PBE0 run on Bi4GeTe7 in P-3m1, on the r2SCAN+rVV10 structure finished: calculated smallest direct band-gap energy E_g,dir = 1.45 eV [measured: band gap 0.22 eV (0 K)]
HSE06 run on triclinic C17H16O5 in P-1 finished: calculated smallest direct band-gap energy E_g,dir = 2.63 eV, calculated band gap including spin-orbit coupling = 2.61 eV
HSE06 run on triclinic C13H14FeO5 in P-1 finished: calculated smallest direct band-gap energy E_g,dir = 5.07 eV, calculated band gap including spin-orbit coupling = 5.07 eV
HSE06 run on rhombohedral ordered Sr0.5Ca0.5InBr3 in R3 finished: calculated smallest direct band-gap energy E_g,dir = 4.30 eV, calculated band gap including spin-orbit coupling = 4.16 eV
r2SCAN+rVV10 run on triclinic C28H24N6 in P-1 finished: calculated smallest direct band-gap energy E_g,dir = 3.17 eV
HSE06 run on monoclinic Ba2 Cu1 F14 Mo2 in C2/c finished: calculated smallest direct band-gap energy E_g,dir = 2.56 eV
HSE06 run on YNb3(PO4)6 in R3 finished: calculated smallest direct band-gap energy E_g,dir = 4.61 eV, calculated band gap including spin-orbit coupling = 4.59 eV
HSE06 run on monoclinic Au1 Ir1 Se4 in P2/m finished: calculated smallest direct band-gap energy E_g,dir = 1.28 eV, calculated band gap including spin-orbit coupling = 0.56 eV